First-principles data

r2SCAN predicts that Y$_{2}$Rh$_{3}$IrSi$_{4}$ [#115] has a DOS at the Fermi level (SOC included) of 0.40 per eV per atom and a cohesive energy including spin-orbit coupling of 6.08 eV/atom.
PBEsol+SOC gives CoSnO$_{3}$ [#148] a magnetic moment of 0.60 μB/atom.
HSE06 predicts that a selenium dopant on an indium site in amorphous InGaZnO<sub>4</sub> (mean over sites) (remark: this method missed its lab check; a learned potential made the glass) has a vertical trap level above the valence band edge for q = +2 → +1 of 1.67 eV, an E$_{CBM}$ − ε$_{vert}$(+2→+1) of 1.01 eV, a vertical trap level above the valence band edge for q = 0 → +1 of 0.76 eV and an E$_{CBM}$ − ε$_{vert}$(0→+1) of 1.93 eV.
Boltzmann equation in r2SCAN gives orthorhombic BeSiN$_{2}$ [#33] a r2SCAN BTE coherent share of κ$_{lat}$ at room temperature of 0.16 %, a lattice thermal conductivity anisotropy ratio κ$_{max}$/κ$_{min}$ at room temperature (BTE, r2SCAN) of 1.04, a lattice thermal conductivity along the least conductive direction at room temperature (r2SCAN) of 141 W/(m·K), an average relative linewidth ⟨Γ/ω⟩ at room temperature from the r2SCAN phonon Boltzmann equation of 0.16 % and a κ$_{l}$,avg (300 K, phonon BTE, r2SCAN) of 144.46 W/(m·K).
HISS gives a (010)-oriented CuCd$_{2}$InSe$_{4}$ surface [#8] (8.4 Å film) a surface electron affinity (EA) of 4.01 eV.
r2SCAN + spin-orbit coupling predicts that Fr$_{2}$LiYBr$_{6}$ [#225] has a valence-band spin-splitting energy of 0.00 meV, a VB spin-splitting coefficient α of 0.00 eV Å, a split-off gap in the conduction band of 0.059 eV, a conduction-electron spin splitting of 0.00 meV and a conduction-band spin-splitting constant α of 0.00 eV Å.
HSE06 gives a neutral Ca vacancy (site 2 of 2) in Ca8As5P [I-4] (28-atom cell) a N(E) within ~0.4 eV of E$_{F}$ of 0.055 states/eV per atom.
r2SCAN predicts that wurtzite-stannite Cu$_{2}$CdSiSe$_{4}$ (remark: signs depend on the cell's orientation) has a piezoelectric strain tensor component d$_{15}$ of 4.0 pC/N, a piezoelectric strain tensor component d$_{24}$ of 2.7 pC/N, a piezoelectric strain tensor component d$_{31}$ of 1.4 pC/N, a piezoelectric strain tensor component d$_{32}$ of 1.9 pC/N and a piezoelectric strain tensor component d$_{33}$ of -2.7 pC/N.
r2SCAN+rVV10 predicts that Cs$_{2}$KCu$_{3}$P$_{2}$ [#166] has an E$_{hull}$ of 69 meV/atom, an atomisation energy per atom of 3.08 eV/atom and a D$_{calc}$ of 4.28 g/cm³.
r2SCAN+U predicts that NiOsO4 [I41md] has a magnetic moment of 0.01 μB/atom.
r2SCAN+rVV10 gives Cs$_{2}$PdAs$_{2}$ [#63] (at 300 K) a κ-weighted median phonon group velocity for transport along the least conductive direction of 1.0 km s⁻¹ and a median relaxation time τ of the heat carriers in the most thermally resistive direction of 9.2 ps.
r2SCAN + spin-orbit coupling predicts that electrons in Sn3O4 [P42/mbc] has a thermoelectric power at 600 K and a carrier density of 1e+18 cm⁻³ of -447 μV K⁻¹, a thermoelectric power at 600 K and a carrier density of 1e+19 cm⁻³ of -254 μV K⁻¹, a thermoelectric power at 600 K and a carrier density of 1e+20 cm⁻³ of -98 μV K⁻¹ and a thermoelectric power at 600 K and a carrier density of 1e+21 cm⁻³ of -67 μV K⁻¹.
r2SCAN with HSE06 band edges predicts that amorphous SiO$_{2}$ covered by Al$_{3}$Re (remark: a learned potential made the glass; doubtful) has a p-type SBH of 5.34 eV.
HSE06 predicts that VIr$_{8}$ [#139] has a calculated bandgap energy of 0.00 eV.
r2SCAN predicts that CaGeF [R-3m] (at 300 K) has an upper cut-off frequency enclosing 50% of the integrated spectral thermal conductivity κ(ω) of 63 cm-1 and an upper cut-off frequency enclosing 90% of the integrated spectral thermal conductivity κ(ω) of 151 cm-1.
r2SCAN gives the (001) surface of ScGe2 [Cmcm] (ending in half a plane of ScGe2 over ScGe2) a surface formation energy of 1.23 J/m².
r2SCAN+rVV10 gives WOCl$_{4}$ [#79] (at 300 K) a phonon thermal conductivity along the a axis of 0.77 W/(m·K), a b-direction phonon thermal conductivity k$_{ph}$ of 0.77 W/(m·K) and a c-axis phonon thermal conductivity k$_{ph}$ of 4.5 W/(m·K).
SevenNet-0 (machine-learned potential) gives CsCdBi [P4/nmm] (+1.8% shear strain between [100] and [001]) (remark: doubtful: it relaxed to a cell whose proportions differ from the given one's by over 8%) a wavenumber of the lowest-lying optical phonon at the Brillouin zone centre (negative if imaginary) of 20.40 cm-1.
r2SCAN predicts that Co₂FeSnO₆ [R3, #146] has a Curie temperature (Tc) of 184 K, a mean-field estimate of the ordering temperature of 262 K, a paramagnetic Curie–Weiss temperature of -198 K, a magnon band width of 60 meV, a spin-wave stiffness constant D of 340 meV Å² and an exchange stiffness coefficient of 2.6 pJ/m.
r2SCAN predicts that amorphous Cu56Y21Si15Al8 (remark: a learned potential made the glass; this method failed its lab check) has a thermal conductivity κ at 600 K of 8.78 W/(m·K).
r2SCAN gives CoNi$_{6}$Ga [#123] a site-projected magnetic moment of Co of 2.09 μB and a site-projected magnetic moment of Ga of -0.03 μB.
optB88-vdW, Reuss's bound, as under hydrostatic pressure predicts that Ni2Si [Pnma] has a B$_{0}$ of 173 GPa. Experimentally, it has a bulk modulus of 147 GPa (Pbnm, third-order Birch-Murnaghan fit to 75 GPa, X-ray diffraction).
HSE03 gives CdCN2 [R-3m] a calculated E$_{g}$ (direct) of 3.460 eV.
HSE06 gives CaPd2AsP3 [Imm2] an atomic volume of 19.7 A^3/atom.